BaPdO3 (P63mc)
functional: SevenNet-0+D3(BJ) (machine-learned potential)
conventional cell volume: 151.5 Å³
number of atoms in the cell: 10

Ba₂N (P4/nmm)
functional: LDA
unit cell volume: 243.1 Å³
number of atoms in the cell: 6

Ir4Ni (I4/m)
functional: PET-OMat-S (machine-learned potential)
cell volume V (Z = 2): 138.6 Å³
volume per atom: 13.86 Å³

Fr₂Th(AsO₄)₂ (I4₁/amd)
functional: r2SCAN
unit cell volume: 1023 Å³
number of atoms in the cell: 52

δ-Al₃Ni₂
functional: PBEsol
unit cell volume: 67.48 Å³
number of formula units Z: 1

MoNiGe (Imma)
functional: SOGGA
conventional cell volume: 153.2 Å³
number of formula units Z: 4

K₄ZrSe₄ (P4₂/nmc)
functional: r²SCAN+rVV10
cell volume V: 617.6 Å³
number of formula units Z: 2

Y₅Sn₃Ge (P6₃/mcm)
functional: r2SCAN
cell volume (Z = 2): 481.5 Å³

Sn₅MgO₆ (P4mm)
functional: rev-vdW-DF2
unit cell volume (12 atoms): 215.2 Å³

TaNbTe₄ (R3m)
functional: SCAN+rVV10
unit cell volume (hexagonal axes): 475.5 Å³
number of atoms in the cell: 18

Si₇Ge (P-43m)
functional: r2SCAN
volume of the unit cell: 164.2 Å³
number of formula units Z: 1
volume per atom: 20.52 Å³

Nb2Pt2S6TeSe (Cm)
functional: rVV10
unit cell volume: 506.4 Å³
number of atoms in the cell: 24

Ag₄Br₃Cl (Pm-3m)
functional: PET-OMAD-S+D3(BJ) (machine-learned potential)
unit cell volume (8 atoms): 170.1 Å³

Li₄Al₂Ti₅Nb₄O₂₅ (P1)
functional: r2SCAN
cell volume: 464.8 Å³
number of atoms in the cell: 40
volume per atom: 11.62 Å³

LuVO3 (Pnma)
functional: r²SCAN+rVV10
unit-cell volume (Z = 4): 215.8 Å³
volume per atom: 10.79 Å³

Pb₂SSe (R-3m)
functional: LDA
unit-cell volume (hexagonal axes): 309.1 Å³
number of formula units Z: 3

Co₃ZnGa₃ (Pnma)
functional: r2SCAN
volume of the unit cell: 695.0 Å³
number of formula units Z: 8

rutile VO₂
functional: MACE-MPA-0 (machine-learned potential)
remark: doubtful: it relaxed to a cell whose proportions differ from the given one's by over 8%
cell volume: 62.05 Å³
number of formula units Z: 2

ZrTiSe₃S₃ (Pm)
functional: PET-OMAD-S+D3(BJ) (machine-learned potential)
volume of the unit cell: 152.2 Å³
number of formula units Z: 1

beta-V₂O₅
functional: r²SCAN+rVV10
conventional cell volume (14 atoms): 156.0 Å³
volume per atom: 11.14 Å³

theta-Al₂O₃
functional: SevenNet-0 (machine-learned potential)
unit-cell volume: 192.9 Å³
number of formula units Z: 4

InGaAlP₃ (Imm2)
functional: MACE-MPA-0+D3(BJ) (machine-learned potential)
unit-cell volume: 264.3 Å³
number of formula units Z: 2
volume per atom: 22.02 Å³

CsAlF₄ (I-4m2)
functional: SCAN
unit cell volume: 226.6 Å³
number of atoms in the cell: 12

ScV₆O₈ (I-42m)
functional: r2SCAN
conventional cell volume (Z = 2): 307.5 Å³

Na₂TeO₄ (Pbcn)
functional: r2SCAN
cell volume: 363.4 Å³
number of formula units Z: 4

NiRhCu3 (Imm2)
functional: r2SCAN
conventional cell volume: 117.7 Å³
number of atoms in the cell: 10

Ta₄CoC₂ (Cmcm)
functional: r2SCAN
cell volume V (28 atoms): 369.9 Å³

inverse spinel CoGa₂O₄ (Imma)
functional: PBE
cell volume (Z = 4): 296.0 Å³

2H-SiGe
functional: PBE
volume of the unit cell: 87.55 Å³
number of formula units Z: 2

NaAg₂InCl₆ (R3)
functional: r²SCAN+SOC
volume of the conventional unit cell (hexagonal axes, 30 atoms): 728.6 Å³

Sr₂MgPt₃Si₄ (P-4m2)
functional: r2SCAN
volume of the conventional unit cell: 189.4 Å³
number of formula units Z: 1

La₃Ni₂B₂N₃ (I4/mmm)
functional: r2SCAN
unit cell volume (Z = 2): 281.2 Å³